Computed values

| compound | symmetry | functional | remark | result |
|---|---|---|---|---|
| YLuZr2O7 | Imma | MACE-MPA-0 (machine-learned potential) | - | unit-cell volume 584.6 Å³; number of formula units Z 4 |
| Ni2Mo3O8 | P63mc | r2SCAN+rVV10 | - | unit cell volume (26 atoms) 278.7 Å³ |
| manganese aluminum boride MAB phase | Cmmm | DFT-PBEsol | - | unit cell volume (10 atoms) 88.30 Å³; volume per atom 8.830 Å³ |
| Y5Ge3C | P63/mcm | DFT-r2SCAN | - | unit cell volume 406.1 Å³; number of formula units Z 2 |
| Sr2ZrTiN4 | P4mm | DFT-PBEsol | - | volume of the conventional unit cell 123.5 Å³; number of formula units Z 1 |
| Li2FeTe2 | P-4m2 | DFT-PBEsol | not the ground state | unit cell volume (Z = 1) 122.2 Å³; volume per atom 24.44 Å³ |
| Ba2Mg2PBiO | Cm | DFT-PBEsol | - | unit cell volume (Z = 2) 356.6 Å³ |
| Nb3Co4Be7B | Fm-3m | DFT-r2SCAN | - | cell volume (Z = 8) 1219 Å³ |
| NbNi5Zn2 | I4/mmm | DFT-r2SCAN | - | unit cell volume 189.1 Å³; number of formula units Z 2 |
| Ba2VSi2O8 | P4bm | r2SCAN+U | - | conventional cell volume 378.3 Å³; number of formula units Z 2 |
| SnSi3C2Ge2 | Cm | PET-MAD-S 1.6 (machine-learned potential) | doubtful: it relaxed to a cell whose proportions differ from the given one's by over 8% | volume of the unit cell 255.5 Å³; number of atoms in the cell 16 |
| NiAuB | P-3m1 | DFT-r2SCAN | - | unit cell volume 69.36 Å³; number of formula units Z 2 |